Compound; Symmetry; Case; Functional; Remark; ΔHf (EF = E_VBM + Eg/2) [eV]
cubic Al8SbAs7; F-43m; Sb vacancy (V_Sb), in the growth that favours it most; r2SCAN with HSE06 band edges; further charges may be stable; 2.48
KTP-type KGeO(PO4); -; N substituting for O (N_O), site 4a at 0.11 0.81 0.53, in the growth that favours it most; r2SCAN with HSE06 band edges; -; 2.72